Computed values

[r²SCAN+U] MgScGaO₄ (P2/c): theoretical density = 4.34 g cm⁻³
[DFT-r2SCAN] GeNb₃(PO₄)₆ (R3): ratio of bulk modulus to shear modulus = 1.48, longitudinal sound velocity = 6.07 km/s, sound velocity v_T (shear mode) = 3.62 km/s, Debye sound velocity v_D = 4.01 km/s, θ_D = 498 K, theoretical minimum κ_L = 1.3 W/m-K
[r²SCAN+rVV10] KCrTe₂ (R-3m): modulus of rigidity = 24 GPa, E-modulus = 60 GPa
[r²SCAN with spin–orbit coupling] MnCo3As4 (P2/m): magnetic polarization J (spin only) = 0.58 T
[DFT-PBEsol] B₂GaAl₂N₅ (I-4m2): direction-averaged hole mass m_h (harmonic mean) = 1.035 m_0
[r²SCAN+rVV10] VTe₄Br (C2/c): magnitude of e²qQ/h at the Br site = 137 MHz, highest-frequency Br NQR line = 68.4 MHz
[SevenNet-0 (machine-learned potential)] Cs₂Ca₂SbBi (P4mm) (remark: doubtful: it relaxed to a cell whose proportions differ from the given one's by over 8%): lowest optical-branch frequency at the BZ center (negative for an imaginary mode) = 46.26 cm^-1
[DFT-r2SCAN] Ba2Cu3RhF12 (R-3m): net magnetization = 0.11 μ_B/atom
[DFT-PBEsol] Gd₃AlO (P-4m2), external pressure of 6 GPa: atomic volume = 19.8 Å3/atom
[DFT-r2SCAN] dichromium carbide (R-3m): principal EFG component V_zz at the Cr site = -0.49 ×10²¹ V/m², Cr quadrupolar asymmetry parameter η_Q = 0.00, magnitude of e²qQ/h at the Cr site = 1.77 MHz, highest-frequency Cr NQR line = 0.883 MHz, principal EFG component V_zz at the C site = 0.37 ×10²¹ V/m², C quadrupolar asymmetry parameter η_Q = 0.00
[r²SCAN with HSE06 band edges] potassium triniobate (Cmcm), Nd dopant on a K site (Nd_K), in the growth limit that most favours this defect (remark: further charges may be stable): formation energy with the Fermi level at midgap = -2.38 eV
[r²SCAN+U shifted to the HSE06 gap] CoGaTeO₆ (C2/c): calculated optical absorption onset relative to E_g = 0.08 eV, photon energy at which the direct absorption coefficient reaches 10 μm⁻¹ = 2.50 eV, α at 589 nm (direct transitions only) = 0.00 per μm, η_max of an ideal 0.5 μm thick solar cell (direct transitions only) = 14.1 %
[DFT-r2SCAN] Ti2TaRh3 (P2/m): ρλ along the worst axis = 17.5 ×10⁻¹⁶ Ω m²
[DFT-r2SCAN] ZrTi2Pd4As4 (Pm): formation energy = -0.80 eV/atom
[r²SCAN with spin–orbit coupling] Cr₂RhC (R-3m): MCA constant = 1.00 MJ/m³, MAE = 0.14 meV per magnetic atom
[DFT-r2SCAN] Na4Ca2TiP4 (Cc): ΔE_hull = 0.0 meV/atom, atomisation energy per atom = 3.39 eV/atom, theoretical density = 2.19 g cm⁻³